Computed values

SnS2 (R-3m)
functional: r2SCAN+rVV10
layer ionisation energy: 7.11 eV
layer electron affinity: 5.16 eV
layer thickness between outermost nuclei: 2.93 Å
layer strain when freed: 0.0 %
layer spacing in the crystal: 6.69 Å
shortest contact between layers: 3.75 Å

V2PbO6 (C2/m, no. 12)
functional: r2SCAN+rVV10
layer ionisation energy: 7.75 eV
layer electron affinity: 5.19 eV
layer thickness between outermost nuclei: 8.71 Å
layer spacing in the crystal: 8.72 Å
shortest contact between layers: 2.80 Å